## La₇Sb (space group No. 225)
r2SCAN meta-GGA results
lanthanum 5d density of states at the Fermi energy per eV per lanthanum atom: 0.89
lanthanum 4f density of states at the Fermi energy per eV per lanthanum atom: 0.098
antimony 5s density of states at the Fermi energy per eV per antimony atom: 0.005
antimony 5p density of states at the Fermi energy per eV per antimony atom: 0.18

## Er₆IrI₁₀ (space group No. 2)
r²SCAN+rVV10 results
mean Bader atomic volume of erbium: 17.1 Å^3
mean Bader atomic volume of iridium: 37.2 Å^3
mean Bader atomic volume of iodine: 46.6 Å^3